formula  symmetry  theory  result
Pb3Ni2O8  C2, no. 5  PBE+U  conventional cell volume 341.6 Å³; number of atoms in the cell 26
AlIn4P4As  I-4m2, no. 119  SCAN+rVV10  unit cell volume 494.7 Å³; number of formula units Z 2; volume per atom 24.74 Å³
MnSmSbO  P4/nmm, no. 129  r²SCAN  unit cell volume 162.6 Å³; number of formula units Z 2
Hf2InBiO8  P2, no. 3  r²SCAN  unit-cell volume 151.9 Å³; number of atoms in the cell 12; volume per atom 12.66 Å³